PbMoF5 (C2/c)
functional: r2SCAN+U
unit-cell volume: 495.0 Å³
number of formula units Z: 4

BaMg4Si3 (P4/mmm)
functional: DFT (r2SCAN)
unit-cell volume: 182.6 Å³
number of atoms in the cell: 8

PtBiS (P213)
functional: DFT (LDA)
unit-cell volume (Z = 4): 242.9 Å³

TaW4Mo (P-3m1)
functional: BLYP
unit-cell volume: 101.5 Å³
number of atoms in the cell: 6
volume per atom: 16.91 Å³

MnPd3Sb (P4/mmm)
functional: DFT (r2SCAN)
unit-cell volume: 249.4 Å³
number of formula units Z: 3

Y4Rh3Pt9 (Pm-3n)
functional: DFT (r2SCAN)
unit-cell volume (Z = 2): 541.8 Å³
volume per atom: 16.93 Å³

Si2N2O (disilicon dinitride oxide) (Cmc21)
functional: PET-OMAD-S+D3(BJ) (machine-learned potential)
unit-cell volume: 235.2 Å³
number of formula units Z: 4
volume per atom: 11.76 Å³

B1 gallium monoarsenide
functional: PET-MAD-S 1.6 (machine-learned potential)
unit-cell volume: 150.9 Å³
number of atoms in the cell: 8
volume per atom: 18.87 Å³

Ta2TiSiC4 (P3m1)
functional: DFT-PBEsol
unit-cell volume: 101.5 Å³
number of formula units Z: 1
volume per atom: 12.69 Å³

HgZn6O7 (P21)
functional: r2SCAN+rVV10
unit-cell volume (Z = 2): 343.8 Å³

Zr2CN (Pnnm)
functional: DFT (r2SCAN)
unit-cell volume: 100.6 Å³
number of atoms in the cell: 8

Hf2ZrNbN4 (R-3m)
functional: DFT-PBEsol
unit-cell volume (hexagonal axes): 270.7 Å³
number of formula units Z: 3

TaWMo2 (Cmmm)
functional: PET-OMat-S (machine-learned potential)
unit-cell volume (8 atoms): 131.4 Å³

CsCl-type rubidium chloride
functional: DFT-PBE
unit-cell volume (Z = 1): 64.00 Å³

Li2Pd2PtSN8 (C2/m)
functional: PET-OMat-S (machine-learned potential)
unit-cell volume: 306.4 Å³
number of formula units Z: 2
volume per atom: 10.94 Å³

C6H10Br2N2Pt (P21/c)
functional: optB88-vdW
unit-cell volume (Z = 4): 993.7 Å³

Ni9Si16 (Fm-3m)
functional: DFT (r2SCAN)
unit-cell volume (Z = 4): 1273 Å³
volume per atom: 12.73 Å³

MnCo5Sb (P4/mmm)
functional: hybrid DFT (HSE06)
remark: doubtful
unit-cell volume: 101.8 Å³
number of formula units Z: 1

C12H12O6P2Pb (C2/c)
functional: r2SCAN+rVV10
unit-cell volume: 1378 Å³
number of atoms in the cell: 132
volume per atom: 10.44 Å³

Hg3Te2Br2 (I213)
functional: r2SCAN+rVV10
unit-cell volume: 877.5 Å³
number of atoms in the cell: 28

MgSn3N4 (Pm-3m)
functional: HISS+SOC
unit-cell volume: 99.17 Å³
number of formula units Z: 1
volume per atom: 12.40 Å³

W2MoGeC4 (P3m1)
functional: DFT-PBEsol
unit-cell volume: 99.23 Å³
number of formula units Z: 1

LiHgVO4 (Cmcm)
functional: r2SCAN+U
unit-cell volume: 367.1 Å³
number of formula units Z: 4

Pt2ZnIn2Sn (P-4m2)
functional: DFT (r2SCAN)
unit-cell volume (6 atoms): 124.4 Å³

Eu2Re6S11 (R-3c)
functional: DFT (r2SCAN)
unit-cell volume (hexagonal axes): 2247 Å³
number of formula units Z: 6

Mn2NbN3 (Cmc21)
functional: DFT (r2SCAN)
unit-cell volume (24 atoms): 309.4 Å³

Pt8In2Sb (P4/mmm)
functional: PET-OMAD-S (machine-learned potential)
unit-cell volume (11 atoms): 184.3 Å³

rock-salt GaN (Fm-3m)
functional: DFT (r2SCAN)
unit-cell volume (Z = 4): 75.41 Å³

RbNi3In4 (R-3m)
functional: r2SCAN+rVV10
unit-cell volume (hexagonal axes, Z = 6): 1050 Å³

Ba2TiSnO6 (Fm-3m)
functional: DFT-PBEsol
unit-cell volume (40 atoms): 532.1 Å³
volume per atom: 13.30 Å³

YB6 (Pm-3m)
functional: r2SCANh
unit-cell volume: 68.18 Å³
number of atoms in the cell: 7

Ta4BC (P4/nbm)
functional: DFT-PBEsol
unit-cell volume: 156.5 Å³
number of atoms in the cell: 12